Computed values

Crystal  Space group  Theory  Result
C12H12CoN10O2  Aea2  r2SCAN+rVV10  effective hole mass in the layer plane 20 mₑ; density of states effective mass of holes 11 mₑ; N_v at 300 K 9.2e+20 per cm³; E(VB) − E(VB−1) in the spin channel of the valence-band maximum 0.00 eV; depth of the opposite-spin valence-band top below the VBM 0.19 eV
CaEuBr4  P2/m  r2SCAN+rVV10  effective hole mass in the layer plane 19 mₑ; density of states effective mass of holes 18 mₑ; N_v at 300 K 1.9e+21 per cm³; E(VB) − E(VB−1) in the spin channel of the valence-band maximum 0.00 eV